Q: What does MS-B86bl give for a neutral zirconium monovacancy (VZr) in Mg₂Hf₂Zr (#139) (25-atom cell, μ_i = μ_i(pure element)) (remark: doubtful: it includes the strain energy of another functional's geometry)?
A: The formation energy is 2.85 eV.

Q: What does DFT-r2SCAN give for a neutral aluminum monovacancy (VAl) in Al₅C₃N (#194) (under Al-rich growth conditions, lattice site 4f (1/3, 2/3, 0.05))?
A: The formation energy is 4.55 eV.

Q: What does DFT-r2SCAN give for a neutral hydrogen interstitial defect (Hᵢ) in ZrTi₂MoN₂ (#10) (24-atom cell, μ_i = μ_i(pure element))?
A: The formation energy is -0.40 eV.

Task: estimate the mBEEF result for a neutral palladium monovacancy (VPd) (4-fold site) in Ca₂RhPd₃Ge₄ (#115) (40-atom cell, μ_i = μ_i(pure element)) (remark: doubtful: it includes the strain energy of another functional's geometry).
Answer: formation energy 2.10 eV

Q: What does MS-B86bl give for a neutral Sb vacancy (site 3 of 3) in In6P2AsSb3 (Pmm2) (24-atom cell, from the pure elements) (remark: doubtful: it includes the strain energy of another functional's geometry)?
A: The formation energy is 1.79 eV.

Task: estimate the DFT-PBEsol result for a neutral oxygen monovacancy (VO) (site 1 of 4) in AlSeO₄F (#2) (28-atom cell, μ_i = μ_i(pure element)).
Answer: formation energy 1.07 eV

Task: estimate the SevenNet-0 (machine-learned potential) result for a neutral barium monovacancy (VBa) (next to 10 Ba and 2 Ca) in Ba₇Ca (#225) (Ba-rich environment, 32 atoms per supercell).
Answer: formation energy 0.21 eV

Task: estimate the DFT-HSE06 result for a neutral hydrogen interstitial defect (Hᵢ) in Sc₈C₃Se₄O (#166) (32-atom cell, μ_i = μ_i(pure element)) (remark: doubtful: it includes the strain energy of another functional's geometry).
Answer: formation energy 0.48 eV

Q: What does DFT-r2SCAN give for a neutral Ba vacancy in Ba5Ta2O9(O2) (C2/c) (site 8f at 0.01 0.16 0.48, Ba-rich)?
A: The formation energy is 6.24 eV.

Task: estimate the DFT-PBEsol result for a neutral titanium monovacancy (VTi) (site 3 of 3) in ZrTi₃C₂S₂ (#156) (32-atom cell, μ_i = μ_i(pure element)).
Answer: formation energy 5.26 eV

Q: What does DFT-r2SCAN give for a neutral cadmium monovacancy (VCd) in CdZnS₂ (#115) (32-atom cell, μ_i = μ_i(pure element))?
A: The formation energy is 4.32 eV.

Q: What does DFT-r2SCAN give for a neutral oxygen monovacancy (VO) (site 5 of 5) in Sr₄Ti₄O₁₁ (#25) (38-atom cell, μ_i = μ_i(pure element)) (remark: doubtful: it includes the strain energy of another functional's geometry)?
A: The formation energy is 6.23 eV.

Q: What does DFT-PBEsol give for a neutral tungsten antisite on the niobium site (WNb) (site 3 of 6) in Nb₁₄WRh (#65) (32-atom cell, μ_i = μ_i(pure element))?
A: The formation energy is -0.09 eV.

Q: What does MS-PBEl give for a neutral tellurium monovacancy (VTe) in HfZrCTe (#186) (32-atom cell, μ_i = μ_i(pure element)) (remark: doubtful: it includes the strain energy of another functional's geometry)?
A: The formation energy is 2.86 eV.

Q: What does DFT-r2SCAN give for a neutral cesium monovacancy (VCs) in cesium tetrabromogallate (#62) (24-atom cell, μ_i = μ_i(pure element)) (remark: doubtful: it includes the strain energy of another functional's geometry)?
A: The formation energy is 5.73 eV.

Q: What does SCAN+rVV10 give for a neutral gallium monovacancy (VGa) (site 5 of 5) in InGa₅P₃As₃ (#156) (36-atom cell, μ_i = μ_i(pure element)) (remark: doubtful: it includes the strain energy of another functional's geometry)?
A: The formation energy is 3.58 eV.

Q: What does DFT-r2SCAN give for a neutral zinc monovacancy (VZn) in Ag₂ZnSiTe₄ (#82) (zinc chemical potential at its upper limit)?
A: The formation energy is 1.78 eV.

Task: estimate the DFT-r2SCAN result for a neutral sulfur monovacancy (VS) in skutterudite Co₂Ge₃S₃ (sulfur chemical potential at its upper limit).
Answer: formation energy 3.44 eV

Task: estimate the MACE-MPA-0 (machine-learned potential) result for a neutral phosphorus antisite on the aluminum site (PAl) in In₃AlP₂As₂ (#156) (32-atom cell, μ_i = μ_i(pure element)).
Answer: formation energy 2.18 eV

Task: estimate the DFT-HSE06 result for a neutral oxygen interstitial defect (Oᵢ) in Hf₂Rh₆C (#225) (36-atom cell, μ_i = μ_i(pure element)) (remark: doubtful: it includes the strain energy of another functional's geometry).
Answer: formation energy 0.90 eV

Q: What does DFT-r2SCAN give for a neutral N vacancy in Y9In3N2 (P-3m1) (N-rich)?
A: The formation energy is 4.46 eV.

Task: estimate the DFT-r2SCAN result for a neutral H interstitial in In5Al2As6Sb (Cm) (28-atom cell, from the pure elements) (remark: doubtful).
Answer: formation energy 1.79 eV

Task: estimate the rev-vdW-DF2 result for a neutral strontium monovacancy (VSr) (site 1 of 2) in NaSr₂InBr₆ (#146) (30-atom cell, μ_i = μ_i(pure element)) (remark: doubtful: it includes the strain energy of another functional's geometry).
Answer: formation energy 5.37 eV

Q: What does vdW-DF-cx give for a neutral zirconium antisite on the tantalum site (ZrTa) in ScZrTaO₆ (#102) (36-atom cell, μ_i = μ_i(pure element)) (remark: doubtful: it includes the strain energy of another functional's geometry)?
A: The formation energy is 1.00 eV.

Task: estimate the DFT-r2SCAN result for a neutral palladium monovacancy (VPd) in PdSn₃ (#64) (palladium chemical potential at its upper limit).
Answer: formation energy 1.57 eV

Task: estimate the DFT-r2SCAN result for a neutral germanium monovacancy (VGe) (site 3 of 3) in SnGe₃Si₆ (#44) (30-atom cell, μ_i = μ_i(pure element)) (remark: doubtful: a label or description may not fit the structure that was computed).
Answer: formation energy 1.37 eV

Task: estimate the DFT-HSE06 result for a neutral germanium antisite on the tin site (GeSn) (next to 1 Ge and 3 Sn) in Sn₃Ge₇Si₂ (#156) (36-atom cell, μ_i = μ_i(pure element)) (remark: doubtful: it includes the strain energy of another functional's geometry).
Answer: formation energy -0.44 eV

Task: estimate the DFT-PBEsol result for a neutral oxygen monovacancy (VO) (site 2 of 8) in Al₂TaNbO₈ (#8) (36-atom cell, μ_i = μ_i(pure element)).
Answer: formation energy 6.13 eV

Q: What does DFT-r2SCAN give for a neutral magnesium monovacancy (VMg) in Mg₂AsN₃ (#36) (magnesium chemical potential at its upper limit)?
A: The formation energy is 6.28 eV.

Task: estimate the DFT-r2SCAN result for a neutral yttrium monovacancy (VY) in monoclinic Y₂MoO₆ (lattice site 4e, (x, y, z) = (0, 0.64, 0.25), at the Y-rich chemical potential).
Answer: formation energy 11.58 eV

Q: What does DFT (LDA) give for a neutral vanadium antisite on the magnesium site (site 3 of 3) in Mg₆VFeO₈ (#123) (32-atom cell, μ_i = μ_i(pure element)) (remark: doubtful: it includes the strain energy of another functional's geometry)?
A: The formation energy is 2.61 eV.

Q: What does r2SCAN+D3(BJ)-ATM give for a neutral phosphorus antisite on the aluminum site (PAl) (site 2 of 3) in In₄Al₃P₇ (#160) (42-atom cell, μ_i = μ_i(pure element))?
A: The formation energy is 3.20 eV.